Calculated properties

crystal, space group, theory, direct absorption edge (α = 10 μm⁻¹) [eV], direct absorption coefficient at 589 nm [per μm], ideal solar cell efficiency for a 0.5 μm thick absorber with direct absorption only [%]
antifluorite Rb2Te, Fm-3m, r2SCAN+rVV10 shifted to the HSE06 gap, 3.53, 0.00, 4.8
Mg3ZnS4, P-43m, r2SCAN shifted to the HSE06 gap, 5.06, 0.00, 0.0